## Al1 F6 Na2 Rb1 (#14)
HSE06 hybrid DFT results
computed energy band gap: 8.7 eV

## ordered Rb2K4Sb0.5As0.5Bi (#44)
PBE0 results
computed energy band gap: 1.0 eV

## Co1 Ge1 S1 (#4)
r2SCAN meta-GGA results
effective hole mass along a direction tilted 17° from the normal to the b–c plane: 0.66 m0
effective mass of holes in the b direction: 1.4 m0
hole band mass in a direction inclined at 17° to [001]: 2.0 m0

## Co1 Ir4 Ru1 (#36)
r2SCAN meta-GGA results
D(EF) with spin-orbit interaction: 0.86 per eV per atom
spin-orbit-corrected cohesive energy E_coh: 6.03 eV/atom

## Ca1 La1 Mn1 Mo1 O6 (#7)
r2SCAN+U results
upper limit of the phonon spectrum: 714 cm^-1
ωLO,max at Γ: 707 cm^-1
mean phonon frequency: 308 cm^-1
Debye characteristic temperature from the first moment of the phonon spectrum: 590 K
widest gap in the phonon density of states: 37 cm^-1
vibrational energy at 0 K: 57.2 meV/atom

## Au1 Ba1 La1 S2 Se1 (#63), point defect V_Ba, in the growth regime where the defect forms most readily
r2SCAN+rVV10 with HSE06 band edges results
ΔHf (EF = E_VBM + Eg/2): 0.46 eV

## B2 Ba1 C2 (#140)
r2SCAN meta-GGA results
compression modulus: 127 GPa

## C (carbon) (#191)
r2SCAN+rVV10 results
wavelength of the reflectance dip: 460 nm
R_min at the reflectivity dip: 22 %

## P4 Sn3 (#166)
HSE06 hybrid DFT results
computed fundamental gap including spin–orbit effects: 0.00 eV

## orthorhombic LVOP, absolute temperature 600 K
r2SCAN+U results
phonon thermal conductivity in the a direction inside one 100 nm grain: 1.8 W m⁻¹ K⁻¹
b-axis lattice thermal conductivity of a single 100 nm grain: 2.7 W m⁻¹ K⁻¹
lattice contribution to the thermal conductivity along c within one grain of size 100 nm: 2.0 W m⁻¹ K⁻¹

## C2 Co1 Np1 (#38)
r2SCAN meta-GGA results
formation energy: -0.2 eV/atom

## SiTe2 (silicon ditelluride) (#14)
r2SCAN+rVV10 results
F_vib(50 K): 30 meV/atom
F_vib(100 K): 23 meV/atom
F_vib(200 K): -3 meV/atom
F_vib(298 K): -39 meV/atom
F_vib(600 K): -192 meV/atom
F_vib(1000 K): -453 meV/atom

## Ba4 Hf3 O10 (#139), point defect H_i
r2SCAN with HSE06 band edges results
(1+/1−) CTL above the VBM: 3.25 eV
(1+/1−) CTL below the CBM: 1.94 eV

## LaSc3O6 (Imm2), +0.5% biaxial strain in the (010) plane
r2SCAN meta-GGA results
directional harmonic mean hole mass ⟨1/mh*⟩⁻¹: 1.140 m0
total energy per atom referenced to zero strain: 0.562 meV/atom
mean in-plane stress (negative in compression): 1.679 GPa

## Ca2 Mg2 Na1 O12 V3 (#142)
r2SCAN meta-GGA results
lattice contribution to the thermal conductivity along a at 300 K (Boltzmann transport, r2SCAN functional): 3.36 W m⁻¹ K⁻¹
phonon thermal conductivity along b at 300 K from r²SCAN Boltzmann transport calculations: 3.36 W m⁻¹ K⁻¹
lattice contribution to the c-axis thermal conductivity at 300 K from Boltzmann transport theory at the r2SCAN level: 3.25 W m⁻¹ K⁻¹
mean free path above which phonons carry half of the heat at 300 K (Boltzmann transport, r²SCAN): 25.1 nm
Tr(κL)/3 of the isotopically pure material at 300 K (BTE, r2SCAN functional): 3.33 W m⁻¹ K⁻¹
4ph scattering rate Γ_4ph normalised by the total rate for heat-carrying modes at 300 K (BTE with r2SCAN force constants): 6.3 %

## CaPb3/O-terminated diamond(111) stack
r2SCAN with HSE06 band edges results
remark: this method failed its lab check
barrier height ΦBn: 4.13 eV
barrier height ΦBp: 1.16 eV

## Al1 Mg14 Ni1 O16 (#47)
r2SCAN+U results
B/G: 1.35
longitudinal sound velocity: 9.37 km/s
speed of sound (transverse waves): 5.72 km/s
mean sound speed: 6.32 km/s
ΘD: 895 K
minimum lattice thermal conductivity κ_min: 2.6 W m⁻¹ K⁻¹

## O14 Tl3 V5 (#157)
r2SCAN meta-GGA results
formation energy relative to the convex hull: 0.0 meV/atom
cohesive energy of the solid: 5.40 eV/atom
density ρ: 5.36 g cm⁻³
formation energy per atom including spin-orbit coupling: -2.215 eV/atom

## Ag2 Al1 B1 S4 (#82)
ensemble Monte Carlo (on r2SCAN's valleys corrected by HSE06) results
drift velocity of electrons in an electric field of 100 kV/cm: 1.42 10⁷ cm/s

## Cr2 Se6 Sn1 Tl2 (#12)
r2SCAN+rVV10 results
formation energy relative to the convex hull: 0.0 meV/atom
cohesive energy of the solid: 3.55 eV/atom
density ρ: 6.49 g cm⁻³
formation energy per atom including spin-orbit coupling: -0.628 eV/atom

## ZrAgZnIn (Pmmm)
r2SCAN meta-GGA results
44 component of the elastic stiffness tensor in Voigt notation: 50.4 GPa
55 component of the elastic stiffness tensor in Voigt notation: 73.7 GPa
66 component of the elastic stiffness tensor in Voigt notation: 65.5 GPa

## Mg1 Rh1 Zn1 (#38)
r2SCAN meta-GGA results
compression modulus: 122 GPa

## B4 Ir3 Pd2 Y2 (#69)
r2SCAN meta-GGA results
Y 4d contribution to N(EF) in states per eV per Y atom: 0.79
Ir 5d contribution to N(EF) in states per eV per Ir atom: 0.32
Pd 4d contribution to N(EF) in states per eV per Pd atom: 0.36
B 2p contribution to N(EF) in states per eV per B atom: 0.17

## β-Y2NCl3 (C2/m)
r2SCAN+SOC results
r2SCAN+SOC band gap: 2.37 eV